Within r²SCAN, InRhO₃ perovskite is found to have an electron effective mass along b of 0.51 m₀, an effective electron mass in the c direction of 0.78 m₀ and an effective mass of electrons along the crystallographic a axis of 0.86 m₀. Within HSE06, MgAs₂ (I4₁22, No. 98) is found to have a calculated energy band gap of 1.49 eV. Within r²SCAN+U, NaLiNi(PO₄)F (P2₁/c, No. 14) is found to have an avg. Bader charge (Na) of 0.90 e, an avg. Bader charge (Li) of 0.91 e, an avg. Bader charge (Ni) of 1.43 e, an avg. Bader charge (P) of 3.87 e, an avg. Bader charge (O) of -1.57 e and an avg. Bader charge (F) of -0.82 e. Within SG4, Cu₂CdPbS₂Te₂ (Fmm2, No. 42) (P = 2 GPa) is found to have a D(E) averaged from about 0.2 eV below to about 0.2 eV above EF of 0.299 states/eV per atom. SrLaAuGe (110) (F4̄3m, No. 216) (film thickness 10.6 Å) was studied in WC (remark: doubtful), where its work function φ equals 2.34 eV. Nb₆PdSn (Cmmm, No. 65) was studied in r²SCAN (remark: metallic, and in good metals electrons carry most of the heat), where its ratio of bulk to shear moduli (K/G) equals 3.00, its longitudinal sound velocity equals 5.34 km/s, its transverse speed of sound equals 2.56 km/s, its average sound velocity equals 2.88 km/s, its Debye characteristic temperature equals 328 K and its κph,min equals 0.85 W/(m K). Within r²SCAN+U, CaNiPt3O8 (R-3m) is found to have a formation energy relative to the convex hull of 13 meV/atom, a mass per unit volume of 7.54 g/cm3 and a heat of formation with spin-orbit effects included of -1.263 eV/atom. Within r²SCAN+rVV10, Cu₂O(SeO₃)₂ (Pba2, No. 32) is found to have a formation energy relative to the convex hull of 111 meV/atom, a cohesive energy (E_coh) of 3.72 eV/atom and a mass per unit volume of 4.93 g/cm3. Zn₄P₆N₁₂S (I4̄3m, No. 217) (300 K) was studied in r²SCAN, where its median velocity of the phonons responsible for heat conduction equals 4.1 km/s. Nb₂Co₂Pd (P4/mbm, No. 127) was studied in r²SCAN, where its magnetic moment equals 0.00 μB per atom. Within r²SCAN+rVV10, cubic PbS(100) on top of tetragonal SnO₂(100) is found to have a work of separation of 0.39 J m⁻², a shortest distance across the interface of 2.59 angstrom and a dipole-induced potential shift at the interface of -1.02 eV. Sr₂NiPt (Amm2, No. 38) was studied in r²SCAN, where its EFG tensor eigenvalue Vzz for Ni equals 1.17 ×10²¹ V/m², its Ni quadrupolar asymmetry parameter ηQ equals 0.07, its magnitude of CQ(Ni) equals 4.59 MHz and its highest nuclear quadrupole resonance frequency of nickel equals 2.29 MHz. Within r²SCAN, NdCuAl₃ (I4mm, No. 107) is found to have an elastic shear modulus of 58.7 GPa, an E of 145 GPa, a Poisson ratio of 0.23, a mass per unit volume of 5.08 g/cm3, a bulk modulus of 90.7 GPa and a universal anisotropy factor AU of 0.35. Within TM, K₂TaRuO₆ (Fm3̄m, No. 225) (remark: not the ground state; doubtful: the cells may be in different spin or electronic states, so their differences needn't come from the stated change) is found to have a magnetic moment of 0.21 μB per atom. An antimony dopant on a niobium site (Sb_Nb) in Nb₄O₅ (P4₂/nmc, No. 137) (site fraction 1/16) was studied in mBEEF (remark: doubtful: a missing or small moment may come from starting with too little spin, or none), where its D(E) averaged from about 0.4 eV below to about 0.4 eV above EF equals 0.320 states/eV per atom. Within r²SCAN+rVV10, zinc indium selenide (ZnIn₂Se₄) (P3m1, No. 156) is found to have an occupied Se 4p band centre relative to the VBM of -2.86 eV.